Calculations on LaNiTeO6 (space group C2, No. 5) with r2SCAN+U and HSE06 yield an elastic constant (C44) of 58.1 GPa, an elastic constant (C55) of 60.9 GPa, an elastic constant (C66) of 54.4 GPa, an elastic constant (C15) of 20.8 GPa, an elastic constant (C25) of -30.9 GPa and an elastic constant (C35) of -2.3 GPa. With PET-MAD-S 1.6 (machine-learned potential), we obtain for Al substituting for Cd in CdHg2SeTe2 (space group C2, No. 5) (1 in 4) a substitution energy of 0.21 eV.